Calculated properties

1. ThMnCo₄ (Cmmm): DFT-r2SCAN maximum local magnetic moment 3.55 Bohr magnetons, magnetization 1.19 T, unsigned degree of spin polarisation at EF 59 %, energy by which FM order is favored over the best competing order 79 meV per magnetic atom
2. TaFe4Ge2 (R3m): DFT-PBE maximum local magnetic moment 2.46 Bohr magnetons, magnetization 0.38 T, unsigned degree of spin polarisation at EF 96 %, energy by which FM order is favored over the best competing order -1 meV per magnetic atom
3. Zr₃PbH (Pm3̄m): DFT-r2SCAN maximum local magnetic moment 0.09 Bohr magnetons, magnetization 0.10 T, unsigned degree of spin polarisation at EF 33 %, energy by which FM order is favored over the best competing order 3 meV per magnetic atom
4. CdI2-type MnI₂: r2SCAN+U maximum local magnetic moment 4.65 Bohr magnetons, magnetization 0.00 T, energy by which FM order is favored over the best competing order -1 meV per magnetic atom; vs experiment: ordered moment = 4.6 μB (trigonal, for Mn, 1.3 K)